| crystal | symmetry | system | functional | remark | result | expt. |
|---|---|---|---|---|---|---|
| CSbTi2 | P63/mmc | - | rev-vdW-DF2 | - | electronic DOS in a window of about ±0.2 eV centered on the Fermi energy 0.719 states/eV per atom | - |
| hexagonal GaS(0001) with a rhombohedral MoS2(0001) overlayer | - | - | r²SCAN+rVV10 | - | ideal work of separation (W_sep) 0.268 J/m^2; shortest distance across the interface 3.44 Å; dipole-induced potential shift at the interface 0.0706 eV | - |
| Sb | I41/amd | - | r²SCAN+rVV10 | - | calculated Eg (with SOC) 0.00 eV | Sb (amorphous): band gap = 0.1 eV |
| B5O12Tm3 | Pmna | O_i | r²SCAN with HSE06 band edges | 4f levels left out | double acceptor level (1-/2-) above Ev 4.00 eV; double acceptor level (1-/2-) below Ec 3.17 eV | - |
| orthorhombic Nb2C(100) with an orthorhombic TiSi(210) overlayer | - | - | r²SCAN+rVV10 | - | ideal work of separation (W_sep) 3.59 J/m^2; shortest distance across the interface 1.95 Å; work function of TiSi minus that of Nb2C 1.02 eV | - |
| ZnSc4In2SnS12 | P21 | - | the study of doping limits (r²SCAN, against HSE06's band edges) | - | p-type dopability limit above the valence band edge 1.30 eV; n-type Fermi-level pinning position below the conduction band edge 0.98 eV; lower of the n-type and p-type doping limits 0.98 eV | - |
| Al4Cu2Fe3Zn | Pmmm | double counting: fixed, bands: pbesol, kelvin: 600 | PBEsol+DMFT at 600 K with a fixed double counting, paramagnetic | - | DMFT-calculated electronic gap of the paramagnet 0.0 eV; DMFT mass enhancement 1.80; coefficient of the T-linear electronic heat capacity per formula unit in DMFT 38.6 mJ/(mol K²); largest screened local moment along one axis from paramagnetic DMFT 1.02 Bohr magnetons; largest instantaneous local magnetic moment along one axis from DMFT 1.92 Bohr magnetons | - |
| B2C2Li | R-3m | - | r²SCAN+D4 | - | bulk modulus B0 114 GPa | - |